Simulation summary

| compound | space group | case | method | remark | result |
|---|---|---|---|---|---|
| Ag1 C2 La1 O6 | C2/c | electron transport | HSE06 + spin-orbit coupling | - | (S²σ/τ)_max at room temperature 3.9 ×10¹⁰ W/(m K² s); (S²σ/τ)_max at T = 600 K 11 ×10¹⁰ W/(m K² s); (S²σ/τ)_max at T = 900 K 17 ×10¹⁰ W/(m K² s) |
| Ag1 B1 Hg2 Se4 | I-4 | mobile holes (h⁺) | r2SCAN + spin-orbit coupling | The undoped crystal's own electrons and holes change the coefficient by 10 μV/K or more up to 10¹⁸ per cm³ at 300 K, up to 10¹⁹ at 600 K and up to 10²⁰ at 900 K, and the second set's often at heavier doping and lower temperature too. Those values, of which some even have their sign reversed, hang on the gap, and on giving electrons and holes the same relaxation time. r2SCAN usually makes a gap too narrow. HSE06 gives these bands a gap of 0.59 eV | (S²σ/τ)_max at room temperature subject to abs(S) ≥ 100 μV/K 18 ×10¹⁰ W/(m K² s) |
| thortveitite-type thulium disilicate | - | mobile holes (h⁺) | DFT-HSE06 | - | (S²σ/τ)_max at room temperature 13 ×10¹⁰ W/(m K² s); (S²σ/τ)_max at T = 600 K 24 ×10¹⁰ W/(m K² s); (S²σ/τ)_max at T = 900 K 27 ×10¹⁰ W/(m K² s) |
| chromyl fluoride | P21/c | mobile holes (h⁺) | HSE06 + spin-orbit coupling | The holes are so heavy that they may hop rather than move in bands, which the calculation assumes | (S²σ/τ)_max at room temperature 6.7 ×10¹⁰ W/(m K² s); (S²σ/τ)_max at T = 600 K 6.1 ×10¹⁰ W/(m K² s); (S²σ/τ)_max at T = 900 K 5.4 ×10¹⁰ W/(m K² s) |
| Bi1 O6 Y3 | R-3 | mobile holes (h⁺) | HSE06 + spin-orbit coupling | - | (S²σ/τ)_max at room temperature 14 ×10¹⁰ W/(m K² s); (S²σ/τ)_max at T = 600 K 17 ×10¹⁰ W/(m K² s); (S²σ/τ)_max at T = 900 K 15 ×10¹⁰ W/(m K² s) |
| potassium magnesium carbonate | R-3m | mobile holes (h⁺) | r2SCAN + spin-orbit coupling | - | (S²σ/τ)_max at room temperature 9.1 ×10¹⁰ W/(m K² s); (S²σ/τ)_max at T = 600 K 18 ×10¹⁰ W/(m K² s); (S²σ/τ)_max at T = 900 K 27 ×10¹⁰ W/(m K² s) |
| Ba1 Cu1 Se3 Y1 | Cmcm | mobile holes (h⁺) | HSE06 + spin-orbit coupling | - | (S²σ/τ)_max at room temperature 5.3 ×10¹⁰ W/(m K² s); (S²σ/τ)_max at T = 600 K 15 ×10¹⁰ W/(m K² s); (S²σ/τ)_max at T = 900 K 25 ×10¹⁰ W/(m K² s) |
| Sb4O5Br2 | P21/c | electrons | HSE06 + spin-orbit coupling | - | (S²σ/τ)_max at room temperature 4.8 ×10¹⁰ W/(m K² s); (S²σ/τ)_max at T = 600 K 17 ×10¹⁰ W/(m K² s); (S²σ/τ)_max at T = 900 K 28 ×10¹⁰ W/(m K² s) |
| Hg2(H4TeO6)(H6TeO6)·2H2O | P-1 | electron transport | HSE06 + spin-orbit coupling | - | (S²σ/τ)_max at room temperature 11 ×10¹⁰ W/(m K² s); (S²σ/τ)_max at T = 600 K 22 ×10¹⁰ W/(m K² s); (S²σ/τ)_max at T = 900 K 29 ×10¹⁰ W/(m K² s) |
| arsenic | Cmce | mobile holes (h⁺) | r2SCAN + spin-orbit coupling | The undoped crystal's own electrons and holes change the coefficient by 10 μV/K or more up to 10¹⁹ per cm³ at 300 K, up to 10¹⁹ at 600 K and up to 10²⁰ at 900 K, and the second set's often at heavier doping and lower temperature too. Those values, of which some even have their sign reversed, hang on the gap, and on giving electrons and holes the same relaxation time. r2SCAN usually makes a gap too narrow. HSE06 gives these bands a gap of 0.28 eV | (S²σ/τ)_max at room temperature subject to abs(S) ≥ 100 μV/K 2.5 ×10¹⁰ W/(m K² s); (S²σ/τ)_max at T = 600 K subject to abs(S) ≥ 100 μV/K 29 ×10¹⁰ W/(m K² s) |
| Pd4 Sb4 Ti1 Zr2 | I-42m | electron transport | HSE06 + spin-orbit coupling | - | (S²σ/τ)_max at room temperature 13 ×10¹⁰ W/(m K² s); (S²σ/τ)_max at T = 600 K 43 ×10¹⁰ W/(m K² s); (S²σ/τ)_max at T = 900 K 69 ×10¹⁰ W/(m K² s) |
| Ca2Mg(PO4)2·2H2O | P-1 | electrons | r2SCAN + spin-orbit coupling | - | (S²σ/τ)_max at room temperature 2.9 ×10¹⁰ W/(m K² s); (S²σ/τ)_max at T = 600 K 8.0 ×10¹⁰ W/(m K² s); (S²σ/τ)_max at T = 900 K 14 ×10¹⁰ W/(m K² s) |
| wurtzite-derived Mg2SbN3 | Cmc21 | electron transport | r2SCAN + spin-orbit coupling | - | (S²σ/τ)_max at room temperature 2.0 ×10¹⁰ W/(m K² s); (S²σ/τ)_max at T = 600 K 5.4 ×10¹⁰ W/(m K² s); (S²σ/τ)_max at T = 900 K 9.6 ×10¹⁰ W/(m K² s) |
| Zr2SeS3 | C2/m | holes | r2SCAN + spin-orbit coupling | The undoped crystal's own electrons and holes change the coefficient by 10 μV/K or more up to 10¹⁹ per cm³ at 900 K, and the second set's often at heavier doping and lower temperature too. Those values hang on the gap, and on giving electrons and holes the same relaxation time. r2SCAN usually makes a gap too narrow. HSE06 gives these bands a gap of 1.26 eV | (S²σ/τ)_max at room temperature 13 ×10¹⁰ W/(m K² s); (S²σ/τ)_max at T = 600 K 26 ×10¹⁰ W/(m K² s); (S²σ/τ)_max at T = 900 K 37 ×10¹⁰ W/(m K² s) |
| Li2AuTl | F-43m | electrons | r2SCAN + spin-orbit coupling | The undoped crystal's own electrons and holes change the coefficient by 10 μV/K or more up to 10²¹ per cm³ at 300 K, up to 10²¹ at 600 K and up to 10²¹ at 900 K, and the second set's often at heavier doping and lower temperature too. Those values hang on the overlap, and on giving electrons and holes the same relaxation time. r2SCAN can close a real gap. HSE06 gives these bands no gap | (S²σ/τ)_max at room temperature 0.016 ×10¹⁰ W/(m K² s); (S²σ/τ)_max at T = 600 K 0.067 ×10¹⁰ W/(m K² s); (S²σ/τ)_max at T = 900 K 0.16 ×10¹⁰ W/(m K² s) |
| B1 Li1 S3 Sr1 | Pnma | mobile holes (h⁺) | r2SCAN + spin-orbit coupling | - | (S²σ/τ)_max at room temperature 21 ×10¹⁰ W/(m K² s); (S²σ/τ)_max at T = 600 K 36 ×10¹⁰ W/(m K² s); (S²σ/τ)_max at T = 900 K 41 ×10¹⁰ W/(m K² s) |
| Sr2CaMoO6 | Pmmn | electrons | HSE06 + spin-orbit coupling | - | (S²σ/τ)_max at room temperature subject to abs(S) ≥ 100 μV/K 15 ×10¹⁰ W/(m K² s) |
| RhSnTe | P21/c | holes | HSE06 + spin-orbit coupling | - | (S²σ/τ)_max at room temperature subject to abs(S) ≥ 100 μV/K 12 ×10¹⁰ W/(m K² s) |
| KC3O5N4H | P-1 | electron transport | HSE06 + spin-orbit coupling | The electrons are so heavy that they may hop rather than move in bands, which the calculation assumes | (S²σ/τ)_max at room temperature 4.8 ×10¹⁰ W/(m K² s); (S²σ/τ)_max at T = 600 K 3.5 ×10¹⁰ W/(m K² s); (S²σ/τ)_max at T = 900 K 2.6 ×10¹⁰ W/(m K² s) |
| Ba1 O1 Sb2 Sr3 | I4mm | mobile holes (h⁺) | r2SCAN + spin-orbit coupling | The undoped crystal's own electrons and holes change the coefficient by 10 μV/K or more up to 10¹⁸ per cm³ at 900 K, and the second set's often at heavier doping and lower temperature too. Those values hang on the gap, and on giving electrons and holes the same relaxation time. r2SCAN usually makes a gap too narrow. HSE06 gives these bands a gap of 1.13 eV | (S²σ/τ)_max at room temperature 4.9 ×10¹⁰ W/(m K² s); (S²σ/τ)_max at T = 600 K 10 ×10¹⁰ W/(m K² s); (S²σ/τ)_max at T = 900 K 16 ×10¹⁰ W/(m K² s) |
| rhombohedral KNbO3 | R3m | electrons | r2SCAN + spin-orbit coupling | - | (S²σ/τ)_max at room temperature subject to abs(S) ≥ 100 μV/K 20 ×10¹⁰ W/(m K² s) |
| Nb1 S4 Sc1 | C2/m | electron transport | HSE06 + spin-orbit coupling | - | (S²σ/τ)_max at room temperature subject to abs(S) ≥ 100 μV/K 9.2 ×10¹⁰ W/(m K² s) |
| Ag3 S4 Sb1 | Pmn21 | mobile holes (h⁺) | r2SCAN + spin-orbit coupling | The undoped crystal's own electrons and holes change the coefficient by 10 μV/K or more up to 10¹⁸ per cm³ at 600 K and up to 10¹⁹ at 900 K, and the second set's often at heavier doping and lower temperature too. Those values, of which some even have their sign reversed, hang on the gap, and on giving electrons and holes the same relaxation time. r2SCAN usually makes a gap too narrow. HSE06 gives these bands a gap of 1.20 eV | (S²σ/τ)_max at room temperature 9.6 ×10¹⁰ W/(m K² s); (S²σ/τ)_max at T = 600 K 27 ×10¹⁰ W/(m K² s); (S²σ/τ)_max at T = 900 K 38 ×10¹⁰ W/(m K² s) |
| CaLa4Cu6S10 | P-1 | electrons | r2SCAN + spin-orbit coupling | - | (S²σ/τ)_max at room temperature 11 ×10¹⁰ W/(m K² s); (S²σ/τ)_max at T = 600 K 17 ×10¹⁰ W/(m K² s); (S²σ/τ)_max at T = 900 K 20 ×10¹⁰ W/(m K² s) |